{"compound": "SnNp3K3S8", "space_group": "R-3m", "system": "119Sn Mössbauer spectrum", "method": "r2SCAN+rVV10", "isomer shift against CaSnO3 or SnO2 (Sn) [mm/s]": 2.16, "quadrupole splitting (Sn) [mm/s]": 0.05, "field gradient Vzz (Sn) [×10²¹ V/m²]": -0.58, "field gradient's asymmetry (Sn)": 0.00}
{"compound": "SnBi4S7", "space_group": "P2_1/m", "system": "119Sn Mössbauer spectrum", "method": "r2SCAN+rVV10", "isomer shift against CaSnO3 or SnO2 (Sn) [mm/s]": 3.71, "quadrupole splitting (Sn) [mm/s]": 0.68, "field gradient Vzz (Sn) [×10²¹ V/m²]": -8.00, "field gradient's asymmetry (Sn)": 0.35}
{"compound": "In9Sn2Bi", "space_group": "P4/mmm", "system": "119Sn Mössbauer spectrum", "method": "r²SCAN", "isomer shift against CaSnO3 or SnO2 (Sn) [mm/s]": 2.86, "quadrupole splitting (Sn) [mm/s]": 0.08}
{"compound": "SnNi2Nb2", "space_group": "Cmmm", "system": "119Sn Mössbauer spectrum", "method": "r²SCAN", "isomer shift against CaSnO3 or SnO2 (Sn) [mm/s]": 1.57, "quadrupole splitting (Sn) [mm/s]": -1.20, "field gradient Vzz (Sn) [×10²¹ V/m²]": 14.1, "field gradient's asymmetry (Sn)": 0.42}
{"compound": "ordered Sn0.125Ge0.875", "space_group": "P-43m", "system": "119Sn Mössbauer spectrum", "method": "r²SCAN", "isomer shift against CaSnO3 or SnO2 (Sn) [mm/s]": 1.81, "quadrupole splitting (Sn) [mm/s]": 0.00}
{"compound": "Y4SnTe2S", "space_group": "Imma", "system": "119Sn Mössbauer spectrum", "method": "r2SCAN+rVV10", "isomer shift against CaSnO3 or SnO2 (Sn) [mm/s]": 1.87, "quadrupole splitting (Sn) [mm/s]": 0.06, "field gradient Vzz (Sn) [×10²¹ V/m²]": -0.72, "field gradient's asymmetry (Sn)": 0.72}
{"compound": "Sn2CaF11", "space_group": "Ibam", "system": "119Sn Mössbauer spectrum", "method": "r²SCAN", "isomer shift against CaSnO3 or SnO2 (Sn) [mm/s]": -0.29, "quadrupole splitting (Sn) [mm/s]": -1.57, "field gradient Vzz (Sn) [×10²¹ V/m²]": 18.8, "field gradient's asymmetry (Sn)": 0.16}
{"compound": "C4H16Cl6N2Sn", "space_group": "Pnnm", "system": "119Sn Mössbauer spectrum", "method": "r2SCAN+rVV10", "isomer shift against CaSnO3 or SnO2 (Sn) [mm/s]": 0.65, "quadrupole splitting (Sn) [mm/s]": -0.04, "field gradient Vzz (Sn) [×10²¹ V/m²]": 0.45, "field gradient's asymmetry (Sn)": 0.36}
{"compound": "SnFe2LaO6", "space_group": "P1", "system": "119Sn Mössbauer spectrum", "method": "r²SCAN", "isomer shift against CaSnO3 or SnO2 (Sn) [mm/s]": 0.32, "quadrupole splitting (Sn) [mm/s]": -0.32, "field gradient Vzz (Sn) [×10²¹ V/m²]": 3.78, "field gradient's asymmetry (Sn)": 0.20}
{"compound": "Sn2PuKCl8", "space_group": "P-1", "system": "119Sn Mössbauer spectrum", "method": "r²SCAN", "isomer shift against CaSnO3 or SnO2 (Sn) [mm/s]": 3.98, "quadrupole splitting (Sn) [mm/s]": 1.20, "field gradient Vzz (Sn) [×10²¹ V/m²]": -14.5, "field gradient's asymmetry (Sn)": 0.14}
{"compound": "SnAu2La5", "space_group": "I4/mcm", "system": "119Sn Mössbauer spectrum", "method": "r²SCAN", "isomer shift against CaSnO3 or SnO2 (Sn) [mm/s]": 1.80, "quadrupole splitting (Sn) [mm/s]": 0.46, "field gradient Vzz (Sn) [×10²¹ V/m²]": -5.49, "field gradient's asymmetry (Sn)": 0.00}
{"compound": "SnHgAg2SeS3", "space_group": "Cm", "system": "119Sn Mössbauer spectrum", "method": "r2SCAN+rVV10", "isomer shift against CaSnO3 or SnO2 (Sn) [mm/s]": 1.51, "quadrupole splitting (Sn) [mm/s]": 0.07, "field gradient Vzz (Sn) [×10²¹ V/m²]": -0.81, "field gradient's asymmetry (Sn)": 0.58}
{"compound": "BiSn2In", "space_group": "I-42d", "system": "119Sn Mössbauer spectrum", "method": "r2SCAN+rVV10", "isomer shift against CaSnO3 or SnO2 (Sn) [mm/s]": 2.24, "quadrupole splitting (Sn) [mm/s]": 1.83, "field gradient Vzz (Sn) [×10²¹ V/m²]": -20.9, "field gradient's asymmetry (Sn)": 0.59}
{"compound": "SnAuCa4N2", "space_group": "Amm2", "system": "119Sn Mössbauer spectrum", "method": "r²SCAN", "isomer shift against CaSnO3 or SnO2 (Sn) [mm/s]": 2.11, "quadrupole splitting (Sn) [mm/s]": -1.64, "field gradient Vzz (Sn) [×10²¹ V/m²]": 19.2, "field gradient's asymmetry (Sn)": 0.43}
{"compound": "SnGa3Ag12", "space_group": "P4/mmm", "system": "119Sn Mössbauer spectrum", "method": "r²SCAN", "isomer shift against CaSnO3 or SnO2 (Sn) [mm/s]": 2.11, "quadrupole splitting (Sn) [mm/s]": -0.12}
{"compound": "La3SnN", "space_group": "Pm-3m", "system": "119Sn Mössbauer spectrum", "method": "r2SCAN+rVV10", "isomer shift against CaSnO3 or SnO2 (Sn) [mm/s]": 1.76, "quadrupole splitting (Sn) [mm/s]": 0.00}